Hole transport in Ba<sub>2</sub>Ca<sub>2</sub>Bi<sub>2</sub>Se (No. 139) was studied in r²SCAN + SOC (remark: The undoped crystal's own electrons and holes change the coefficient by 10 μV/K or more up to 10¹⁸ per cm³ at 600 K and up to 10¹⁹ at 900 K, and the second set's often at heavier doping and lower temperature too. Those values hang on the gap, and on giving electrons and holes the same relaxation time. r2SCAN usually makes a gap too narrow. HSE06 gives these bands a gap of 0.45 eV), where its highest power factor normalised by the relaxation time at 300 K equals 6.3 ×10¹⁰ W/(m K² s), its highest power factor normalised by the relaxation time at 600 K equals 13 ×10¹⁰ W/(m K² s) and its highest power factor normalised by the relaxation time at 900 K equals 18 ×10¹⁰ W/(m K² s).
Within r²SCAN + SOC, hole transport in ordered CdTe<sub>0.8</sub>S<sub>0.2</sub> (No. 160) (remark: The undoped crystal's own electrons and holes change the coefficient by 10 μV/K or more up to 10¹⁸ per cm³ at 600 K and up to 10¹⁹ at 900 K, and the second set's often at heavier doping and lower temperature too. Those values hang on the gap, and on giving electrons and holes the same relaxation time. r2SCAN usually makes a gap too narrow. HSE06 gives these bands a gap of 0.84 eV) is found to have a peak τ-scaled power factor σS²/τ at 300 K under the constraint abs(S) ≥ 100 μV K⁻¹ of 2.4 ×10¹⁰ W/(m K² s) and a peak τ-scaled power factor σS²/τ at 900 K under the constraint abs(S) ≥ 100 μV K⁻¹ of 20 ×10¹⁰ W/(m K² s).